First-principles data

formula; symmetry; theory; remark; magnetic moment [μ_B/atom]
K4CdAs2; R-3m; r2SCAN; -; 0.00
RbPdPS4; I4/mcm; r2SCAN+rVV10; -; 0.00
Cs2AgAuCl6; I4/mmm; HSEsol; -; 0.00
ZrF4; I-42m; r2SCAN; -; 0.00
Rb2ZrF6; P-3m1; r2SCAN+U; -; 0.00
Mn5F12; R-3; r2SCAN+U; the magnetic order is undecided; 0.18
CrNbO4; Pmn21; HSEsol; -; 0.50
La2ZnAlI; P63mc; PBE; -; 0.00
Nb3W; Pm-3n; PBE; -; 0.00
ScOF; Pmn21; r2SCAN; -; 0.00
rhombohedral Bi2Te3; R-3m; r2SCAN+D3; -; 0.00
SrHf2Se4; Cmcm; r2SCAN+rVV10; -; 0.00
CeSiBO5; P31; r2SCAN+U; the magnetic order is undecided; 0.12
Li2ZrCl6; P-31m; r2SCAN; -; 0.00
MnFe2TcO6; Pc; r2SCAN+U; -; 0.00
LiPtGe; P63/mmc; r2SCAN; -; 0.00